ordered RbSe0.5S0.5 (Cmcm) by DFT-HSE06 -> theoretical smallest direct band-gap energy Eg,dir 2.04 eV, theoretical SOC-corrected band gap 2.04 eV
MgBi2 (I4_122) by DFT-HSE06 -> theoretical smallest direct band-gap energy Eg,dir 0.63 eV
LiCeTeSe (R3m) by DFT-HSE06 -> theoretical smallest direct band-gap energy Eg,dir 2.29 eV
C11H13N3O3 (P2_1) by r2SCAN+rVV10 -> theoretical smallest direct band-gap energy Eg,dir 3.16 eV
CdBe4Te5 (Pma2), ISPIN = 1 by r2SCAN+rVV10 -> theoretical smallest direct band-gap energy Eg,dir 1.93 eV
SrCaCoN2 (C2/m) by DFT-HSE06 -> theoretical smallest direct band-gap energy Eg,dir 1.99 eV
K2Mn2(SO4)3 (P213) by DFT-HSE06 -> theoretical smallest direct band-gap energy Eg,dir 6.01 eV
ilvaite (CaFe3Si2O8(OH)) (Pnma) by DFT-HSE06 -> theoretical smallest direct band-gap energy Eg,dir 1.60 eV